Formula, Symmetry, Functional, Result
VTc₂Si, Fm3̄m, r2SCAN, conventional cell volume (Z = 4) 210.6 Å³
zircon-type TbVO₄, -, r²SCAN+D4, conventional cell volume (24 atoms) 320.2 Å³